Simulation summary

Ac2Al3Si (space group Pmm2) was studied in DFT-r2SCAN, where its interband imaginary permittivity ε″ at 0.5 eV equals 17, its interband imaginary permittivity ε″ at 0.75 eV equals 9.4, its interband imaginary permittivity ε″ at 1 eV equals 18, its interband imaginary permittivity ε″ at 1.25 eV equals 29, its interband imaginary permittivity ε″ at 1.5 eV equals 31 and its interband imaginary permittivity ε″ at 2 eV equals 18. Within DFT-r2SCAN, Sr2LaAu3 (space group Cmmm) is found to have an interband imaginary permittivity ε″ at 3 eV of 3.8 and an interband imaginary permittivity ε″ at 5 eV of 5.9.